{"formula": "Ag15Al4Sn", "sg": "P4/mmm", "xc": "r²SCAN", "energy above hull [meV/atom]": 56, "cohesive energy [eV/atom]": 3.04, "states at Fermi level [per eV per atom]": 0.29, "unenhanced Sommerfeld coefficient [mJ/(mol K²)]": 13.4, "density [g/cm³]": 8.95, "formation energy with spin-orbit coupling [eV/atom]": -0.005}
{"formula": "ScAl2CON", "sg": "P63mc", "xc": "r2SCAN, harmonic", "ratio of the lowest phonon gap's upper edge to its lower (1 if there is no gap) by r2SCAN": 1, "zero-point energy by r2SCAN [meV per atom]": 85.6, "vibrational entropy at 298 K by r2SCAN [J/(mol K)]": 74.4}
{"formula": "Ni2In with gold occupying 5 out of 16 nickel sites and aluminum occupying 4 out of 8 indium sites", "xc": "r²SCAN", "volume change on forming from the elements [%]": -10.2, "heat of formation [eV/atom]": -0.246, "energy above competing phases [eV/atom]": 0.11}
{"formula": "hexagonal Zr3Ni2In3", "sg": "P-62m, no. 189", "xc": "r²SCAN", "energy above hull [meV/atom]": 34, "cohesive energy [eV/atom]": 4.65, "states at Fermi level [per eV per atom]": 0.65, "unenhanced Sommerfeld coefficient [mJ/(mol K²)]": 12.24, "density [g/cm³]": 8.00}
{"formula": "tetragonal NiAuSn", "sg": "I4/mmm, no. 139", "xc": "PBEsol+DMFT", "electronic heat capacity coefficient γ [mJ/(mol K²)]": 6.195}
{"formula": "CuTaTe3", "sg": "Pnma", "xc": "r2SCAN+rVV10", "energy above hull [meV/atom]": 14, "cohesive energy [eV/atom]": 4.32, "states at Fermi level [per eV per atom]": 0.13, "unenhanced Sommerfeld coefficient [mJ/(mol K²)]": 1.55, "density [g/cm³]": 7.95, "formation energy with spin-orbit coupling [eV/atom]": -0.319}
{"formula": "monoclinic Y2Co2B2C", "sg": "C2/m, no. 12", "xc": "r²SCAN", "energy above hull [meV/atom]": 76, "cohesive energy [eV/atom]": 5.83, "states at Fermi level [per eV per atom]": 0.40, "unenhanced Sommerfeld coefficient [mJ/(mol K²)]": 6.58, "density [g/cm³]": 5.97}
{"formula": "orthorhombic Ru3CoAgAl4", "sg": "Fmm2, no. 42", "xc": "PBEsol+DMFT", "electronic heat capacity coefficient γ [mJ/(mol K²)]": 54.693}